monoclinic TiCrF5 (C2/m, No. 12) was studied in GGA-PBE, where its cell volume equals 209.6 Å³ and its number of atoms in the cell equals 14.
Within r²SCAN, hexagonal Bi4NaO6I (P6/mmm, No. 191) is found to have a cell volume (12 atoms) of 306.2 Å³ and a volume per atom of 25.52 Å³.
orthorhombic SnWO4 was studied in GGA-PBEsol, where its cell volume (24 atoms) equals 326.6 Å³.
Within GGA-PBEsol, C15 Al2Sc (Fd-3m, No. 227) is found to have a cell volume of 426.5 Å³ and a number of atoms in the cell of 24.
trigonal Sn2NbSSe5 (P3m1, No. 156) was studied in rev-vdW-DF2, where its cell volume (9 atoms) equals 217.2 Å³.
orthorhombic CrAlPt2O8 (Immm, No. 71) was studied in r²SCAN, where its cell volume (24 atoms) equals 239.8 Å³ and its volume per atom equals 9.990 Å³.
Within GGA-PBEsol, monoclinic Zn6Au2Ca3Sr (Pm, No. 6) is found to have a cell volume of 250.0 Å³ and a number of atoms in the cell of 12.
trigonal PdNiBa2O6 (P-3m1, No. 164) was studied in PET-OMAD-S (machine-learned potential), where its cell volume (Z = 1) equals 138.4 Å³ and its volume per atom equals 13.84 Å³.
Within LDA, tetragonal HgNa2O2 (I4/mmm, No. 139) is found to have a cell volume of 141.3 Å³, a number of atoms in the cell of 10 and a volume per atom of 14.13 Å³.
t-zirconium(IV) oxide was studied in r²SCAN, where its cell volume (Z = 2) equals 67.81 Å³.
Within GGA-PBE, orthorhombic Cd4SSe3 (Pmmm, No. 47) is found to have a cell volume (8 atoms) of 184.1 Å³.
cubic AgBa4 (Pm-3m, No. 221) was studied in HSE, where its cell volume (5 atoms) equals 303.1 Å³.
Within r²SCAN+U, monoclinic V3Zr2F15 (P2/m, No. 10) is found to have a cell volume of 342.0 Å³ and a number of atoms in the cell of 20.
Within GGA-PBE, orthorhombic In4CuAg3 (Pmm2, No. 25) is found to have a cell volume (Z = 1) of 170.4 Å³.
SnMo3S2Se6 (P-6m2) was studied in rev-vdW-DF2, where its cell volume (Z = 1) equals 250.7 Å³.
orthorhombic Ir2MoTi3 (Cmmm, No. 65) was studied in N12, where its cell volume (Z = 2) equals 176.3 Å³.
Within r²SCAN, orthorhombic PdPb2O6 (Pnnm, No. 58) is found to have a cell volume of 246.4 Å³ and a number of formula units Z of 2.
Sc3InN4 (R-3m) was studied in GGA-PBEsol, where its cell volume (hexagonal axes) equals 276.9 Å³ and its number of formula units Z equals 3.
Within optB88-vdW, tetragonal Ge2SSe (P4/mmm, No. 123) is found to have a cell volume of 88.92 Å³ and a number of formula units Z of 1.
Within r²SCAN+U, tetragonal MnPbCl4 (I4_1/a, No. 88) is found to have a cell volume (Z = 4) of 635.0 Å³.
Within SevenNet-0 (machine-learned potential), monoclinic Pb6S2SeTe3 (C2/m, No. 12) is found to have a cell volume of 761.4 Å³, a number of formula units Z of 2 and a volume per atom of 31.72 Å³.
Within GGA-PBEsol, orthorhombic YLuB8 (Pmc2_1, No. 26) is found to have a cell volume of 195.5 Å³ and a number of atoms in the cell of 20.
Within r²SCAN, tetragonal Nb4ZrBa3O15 (P4bm, No. 100) is found to have a cell volume (46 atoms) of 653.7 Å³ and a volume per atom of 14.21 Å³.
Within PET-MAD-S 1.6 (machine-learned potential), MgZn3Y2Si4 (Fmmm) is found to have a cell volume (40 atoms) of 714.9 Å³.